Task: estimate the mBEEF result for YCuS$_2$ (space group R-3m).
Answer: reciprocal of the direction-averaged inverse hole effective mass 0.711 m_e

Q: What does r2SCAN meta-GGA give for In$_3$Ga$_2$PAs$_4$ (space group Cm)?
A: The reciprocal of the direction-averaged inverse hole effective mass is 0.086 m_e.

Q: What does LAK give for Ag2CO3 (space group P21/m) (remark: doubtful)?
A: The reciprocal of the direction-averaged inverse hole effective mass is 1.268 m_e.

Task: estimate the DFT (PBEsol) result for LuGaH$_4$F$_2$ (space group I4/mmm) (remark: doubtful).
Answer: reciprocal of the direction-averaged inverse hole effective mass 0.474 m_e

Task: estimate the DFT-LDA result for TlNbOBr$_4$ (space group C2) (-0.8% biaxial strain in the (010) plane).
Answer: reciprocal of the direction-averaged inverse hole effective mass 0.571 m_e

Task: estimate the DFT (PBEsol) result for MnBi2S4 (space group C2/m) (spins ferromagnetic) (remark: doubtful: the gap is so narrow that the bands may be inverted).
Answer: reciprocal of the direction-averaged inverse hole effective mass 0.406 m_e

Task: estimate the r2SCAN+D3(BJ) result for C$_{10}$H$_4$N$_4$S$_4$ (space group P2$_1$/c) (at 4 GPa) (remark: doubtful).
Answer: reciprocal of the direction-averaged inverse hole effective mass 0.803 m_e

Task: estimate the DFT-LDA result for K$_2$CaPbBr$_6$ (space group R3).
Answer: reciprocal of the direction-averaged inverse hole effective mass 2.562 m_e

Task: estimate the DFT (PBEsol) result for Na3TaS4 (space group I-42m).
Answer: reciprocal of the direction-averaged inverse hole effective mass 3.447 m_e, polycrystalline shear modulus in the Voigt-Reuss-Hill approximation 5.75 GPa, VRH Young's modulus 15.97 GPa, elastic constant C$_{11}$ 32.06 GPa, elastic constant C$_{12}$ 20.06 GPa and elastic constant C$_{13}$ 20.60 GPa

Q: What does rVV10 give for a sheet of AsSe2 (space group C2/m) (3 layers)?
A: The reciprocal of the direction-averaged inverse hole effective mass is 0.310 m_e.

Task: estimate the HSE06+D3 result for SnTeS$_4$ (space group P2/m) (remark: doubtful).
Answer: reciprocal of the direction-averaged inverse hole effective mass 0.638 m_e

Q: What does r2SCAN+D3(BJ) give for SrIn$_2$SnO$_6$ (space group R3) (remark: doubtful)?
A: The reciprocal of the direction-averaged inverse hole effective mass is 3.525 m_e.

Task: estimate the TASK result for CsNCO (space group R3m) (remark: doubtful).
Answer: reciprocal of the direction-averaged inverse hole effective mass 3.791 m_e

Task: estimate the r2SCAN meta-GGA result for Be2ZnCdSe4 (space group I-4).
Answer: reciprocal of the direction-averaged inverse hole effective mass 0.364 m_e, maximum zone-centre phonon frequency ω$_{max}$ of the modelled cell 500.6 cm⁻¹ and excess enthalpy over a mechanical mixture of I-42d BeCdSe$_2$ and I-42d BeZnSe$_2$ 10.68 meV/atom

Task: estimate the HSE06 hybrid DFT result for Gd2Si2O7 (space group C2/m) (remark: doubtful).
Answer: reciprocal of the direction-averaged inverse hole effective mass 2.295 m_e

Task: estimate the PBEsol+U result for NaScTi$_2$O$_6$ (space group R3) (remark: doubtful).
Answer: reciprocal of the direction-averaged inverse hole effective mass 2.545 m_e

Task: estimate the DFT-LDA result for O1 Rb2 S1 Se1 Zn2 (space group Cm, No. 8).
Answer: reciprocal of the direction-averaged inverse hole effective mass 0.625 m_e and maximum zone-centre phonon frequency ω$_{max}$ of the modelled cell 668.2 cm⁻¹

Task: estimate the DFT-LDA result for MgGa$_2$Se$_3$Te (space group P1).
Answer: reciprocal of the direction-averaged inverse hole effective mass 0.314 m_e

Task: estimate the mBJ result for Pb$_2$Sn$_6$Se$_7$S (space group Cm) (+2% biaxial strain in the (010) plane).
Answer: reciprocal of the direction-averaged inverse hole effective mass 0.273 m_e

Task: estimate the r2SCAN meta-GGA result for Al$_3$N$_2$P (space group P31m).
Answer: reciprocal of the direction-averaged inverse hole effective mass 0.615 m_e

Task: estimate the r2SCAN meta-GGA result for Na$_5$AgAs$_2$S$_8$ (space group Pm) (+1.5% uniaxial strain along [010]) (remark: doubtful).
Answer: reciprocal of the direction-averaged inverse hole effective mass 3.053 m_e

Q: What does AM05 give for LuHOSe (space group P2$_1$/m) (remark: doubtful)?
A: The reciprocal of the direction-averaged inverse hole effective mass is 0.716 m_e.

Task: estimate the r2SCAN meta-GGA result for Al$_4$N$_3$P (space group Cm).
Answer: reciprocal of the direction-averaged inverse hole effective mass 0.401 m_e and maximum zone-centre phonon frequency ω$_{max}$ of the modelled cell 661.0 cm⁻¹

Q: What does optB88-vdW give for Al$_8$PAs$_3$Sb$_4$ (space group C2) (-0.75% uniaxial strain along [010])?
A: The reciprocal of the direction-averaged inverse hole effective mass is 0.248 m_e.

Task: estimate the rev-vdW-DF2 result for WCl6 (space group R-3) (remark: doubtful).
Answer: reciprocal of the direction-averaged inverse hole effective mass 1.288 m_e

Q: What does HISS give for VMnAl$_2$ (space group F-43m) (remark: doubtful)?
A: The reciprocal of the direction-averaged inverse hole effective mass is 0.374 m_e.

Q: What does DFT (PBEsol) give for CuAgAs2O4 (space group P1, no. 1)?
A: The reciprocal of the direction-averaged inverse hole effective mass is 1.397 m_e, the polycrystalline shear modulus in the Voigt-Reuss-Hill approximation is 15.06 GPa, the VRH Young's modulus is 38.76 GPa, the maximum zone-centre phonon frequency ω$_{max}$ of the modelled cell is 742.1 cm⁻¹ and the excess enthalpy over a mechanical mixture of C2 CuAsO$_2$ and C2 AgAsO$_2$ is 30.86 meV/atom.

Task: estimate the rVV10 result for C$_6$H$_6$IP (space group P2$_1$/m) (-2.4% uniaxial strain along [010]).
Answer: reciprocal of the direction-averaged inverse hole effective mass 2.620 m_e, E$_{strained}$ − E$_{unstrained}$ 0.476 meV/atom and tension-positive uniaxial stress -0.480 GPa

Task: estimate the DFT (PBEsol) result for Mg2AuGaSe4 (space group I-42m).
Answer: reciprocal of the direction-averaged inverse hole effective mass 0.359 m_e, polycrystalline shear modulus in the Voigt-Reuss-Hill approximation 16.00 GPa, VRH Young's modulus 43.82 GPa, elastic constant C$_{11}$ 70.01 GPa and elastic constant C$_{12}$ 52.90 GPa

Q: What does r2SCAN meta-GGA give for CuCd2GaTe4 (space group Pmn21)?
A: The reciprocal of the direction-averaged inverse hole effective mass is 0.220 m_e and the median optical transition energy is 4.170 eV.

Task: estimate the r2SCAN meta-GGA result for Ga2AlAs2P (space group Imm2).
Answer: reciprocal of the direction-averaged inverse hole effective mass 0.207 m_e, polycrystalline shear modulus in the Voigt-Reuss-Hill approximation 49.82 GPa, VRH Young's modulus 123.5 GPa, ν$_H$ 0.239 and Vickers hardness predicted by an empirical model 7.523 GPa

Task: estimate the r2SCAN meta-GGA result for Li$_7$TaO$_6$ (space group R3) (-0.5% biaxial strain in the (10-10) plane).
Answer: reciprocal of the direction-averaged inverse hole effective mass 1.202 m_e, E$_{strained}$ − E$_{unstrained}$ 0.486 meV/atom and average in-plane stress (tensile positive) -1.024 GPa